Computed values

Calculations on Cd3Zn2Te5 (R3m, No. 160) with HSEsol yield a volume of the unit cell (hexagonal axes) of 945.3 Å³ and a number of formula units Z of 3.
With r2SCAN meta-GGA, we obtain for Ba2CuO2(OH)2 (P21/m) a unit-cell volume of 270.2 Å³ and a number of atoms in the cell of 18.
With GGA-PBE, we obtain for WTiO4 (Cmmm, No. 65) a unit cell volume (Z = 2) of 132.8 Å³.
Calculations on SrIn2Bi (Pmmn, No. 59) with PET-OMAD-S (machine-learned potential) (remark: doubtful: it relaxed to a cell whose proportions differ from the given one's by over 8%) yield a unit cell volume of 242.4 Å³ and a number of atoms in the cell of 8.
Calculations on B1 YSe with TPSS yield a conventional cell volume (Z = 4) of 191.0 Å³ and a volume per atom of 23.87 Å³.
Calculations on Mg9Zn3N8 (P4/mmm) with r2SCAN meta-GGA yield a cell volume of 321.6 Å³ and a number of formula units Z of 1.
With r2SCAN meta-GGA, we obtain for Au4AgBi (C2/m, No. 12) a unit cell volume of 235.8 Å³ and a number of formula units Z of 2.
Calculations on Sr2Ca2MgIn3 (R3m, No. 160) with r2SCAN meta-GGA yield a conventional cell volume (hexagonal axes, 24 atoms) of 751.3 Å³.
With r2SCAN meta-GGA, we obtain for PtAlNbO6 (P21212, No. 18) a conventional cell volume of 753.8 Å³ and a number of formula units Z of 8.
Calculations on KTiCd5 (P3m1, No. 156) with r2SCAN meta-GGA yield a unit cell volume (49 atoms) of 1188 Å³.
With SevenNet-0 (machine-learned potential), we obtain for Pb5SSe4 (Immm, No. 71) a volume of the unit cell of 589.8 Å³, a number of formula units Z of 2 and a volume per atom of 29.49 Å³.
Calculations on cubic RuTe2 with WC yield a unit-cell volume of 268.8 Å³ and a number of formula units Z of 4.